| Crystal | Space group | System | experiment | Theory | Remark | Result |
|---|---|---|---|---|---|---|
| rock-salt baria | - | - | a = 5.539 Å (298 K, stoichiometric, X-ray back-reflection camera) | vdW-DF3-opt2 | - | length of lattice vector a 5.519 Å |
| film of CoSi(111) on BaAu2O4(100) | - | - | - | r2SCAN+rVV10 | this method failed a lab check: work of separation | interfacial work of separation 4.05 J m-2 |
| rhombohedral copper manganese chromium selenide (Cu2MnCr3Se8) | R-3m, No. 166 | 300 K | - | DFT (r2SCAN) | metallic, and in good metals electrons carry most of the heat; the lattice part leaves out scattering by electrons, so may be too high | lattice thermal conductivity 10 W/m·K; kL (no isotope scattering) 11 W/m·K; lattice thermal conductivity including grain-boundary scattering (100 nm grains) 5.1 W/m·K; lattice heat diffusivity 5.3 mm²/s; CV/V 1.95 MJ/(m³ K); heat-capacity-weighted anharmonic linewidth (% of frequency) 0.68 |
| hexagonal Y3Rh2PtZn3 intermetallic | P-62m, No. 189 | - | - | DFT (r2SCAN) | - | 450 nm reflectance 54 %; 550 nm reflectance 56 %; 633 nm reflectance 57 %; 650 nm reflectance 57 % |
| tetragonal PrNdCu2O2S2 | P4mm, No. 99 | - | - | DFT (r2SCAN) | - | O 2p orbital occupancy per atom 4.8; barycentre of the filled part of the O 2p band referenced to the valence band edge Ev -3.41 eV; S 3p orbital occupancy per atom 4.9; barycentre of the filled part of the S 3p band referenced to the valence band edge Ev -3.83 eV |
| TeO2 | Pmc21 | - | TeO2 (P41212): cohesive energy = 241.8 kcal/mol, formation enthalpy = -77.1 kcal/mol (298 K); TeO2 (paratellurite, P41212): density = 5.99 g/cm³ (298 K) | r2SCAN+rVV10 | - | E above hull 41 meV per atom; cohesion energy 3.81 eV atom⁻¹; ρ 5.87 g/cm^3; E_form (SOC) -1.062 eV atom⁻¹ |
| BaCrF6 | R-3m | - | - | DFT (r2SCAN) | doubtful: the run may have ended in a false, metastable or unconverged electronic or spin state | density of states N(E) averaged over approximately EF ± 0.2 eV 0.635 states/eV per atom; spin polarisation near the Fermi level 100 % |
| tetragonal strontium calcium technetium oxide (SrCaTc2O8) | I-4, No. 82 | - | - | DFT (r2SCAN) | - | electron effective mass in the ab plane 2.2 mₑ; electron mass parallel to the c-axis 24 mₑ |
| orthorhombic potassium lithium aluminum phosphide (K2LiAlP2) | Ibam, No. 72 | Li-site Tm (TmLi) | - | r2SCAN with HSE06 band edges | - | non-4f unpaired-electron count for net charge +2 0.00; non-4f unpaired-electron count for net charge +1 1 |
| Ti6InSn | Amm2 | - | - | DFT (r2SCAN) | - | ρ 5.97 g/cm^3 |
| orthorhombic SrPdIn intermetallic | Pnma, No. 62 | - | - | DFT (r2SCAN) | - | avg. Bader charge (Sr) 1.33 e; avg. Bader charge (Pd) -1.21 e; avg. Bader charge (In) -0.11 e |
| cubic Co2MnSn intermetallic | Fm-3m, No. 225 | 300 K | - | DFT (r2SCAN) | metallic, and in good metals electrons carry most of the heat; the lattice part leaves out scattering by electrons, so may be too high | PBEsol Wiedemann-Franz electronic thermal conductivity κel at room temperature 90 W/m·K; lattice thermal conductivity 19 W/m·K; kL (no isotope scattering) 20 W/m·K; lattice thermal conductivity including grain-boundary scattering (100 nm grains) 14 W/m·K; lattice heat diffusivity 6.7 mm²/s; CV/V 2.91 MJ/(m³ K); heat-capacity-weighted anharmonic linewidth (% of frequency) 0.48 |
| rhombohedral BaSrSbI | R3m, No. 160 | - | - | DFT (PBEsol) | - | enthalpy of formation -1.4 eV atom⁻¹ |
| monoclinic SrPr2Si2S8 | Cc, No. 9 | - | - | DFT (r2SCAN) | - | ρ 3.54 g/cm^3; ΔE vs. competing phases -18 meV per atom |
| rhombohedral CeLu3Ru3 intermetallic | R3m, No. 160 | - | - | DFT (r2SCAN) | - | average interband dielectric loss factor ε″ over the 800–2500 nm band 32 |
| tetragonal NbPd2Zn intermetallic | P4/mmm, No. 123 | - | - | DFT (r2SCAN) | - | σ_abs/V for a small spherical nanoparticle in water at λ = 400–700 nm 16 μm²/μm³; σ_abs/V for a small spherical nanoparticle in water at λ = 700–1350 nm 4.2 μm²/μm³ |